Calculated properties

At the r2SCAN+rVV10 level, BaSc2Sb2O in P4/mmm shows a principal component of the electric field gradient at the barium site of 0.20 ×10²¹ V/m², an EFG asymmetry (Ba) of 0.00, an abs(CQ) for Ba of 1.13 MHz, a highest nuclear quadrupole resonance frequency of barium of 0.565 MHz, a principal component of the electric field gradient at the scandium site of -3.56 ×10²¹ V/m² and an EFG asymmetry (Sc) of 0.73.
At the r²SCAN level, Li2TcO4 in I-42d, tetragonal shows a formation energy per atom of -1.9 eV atom⁻¹.
According to LDA, TiTe in Pnma, orthorhombic has a D(E) averaged from about 0.2 eV below to about 0.2 eV above EF of 0.748 states/eV per atom.
According to r2SCAN+rVV10, C20H12AgN3O3 in P-1, triclinic has a principal component of the electric field gradient at the silver site of -15.7 ×10²¹ V/m² and an EFG asymmetry (Ag) of 0.73.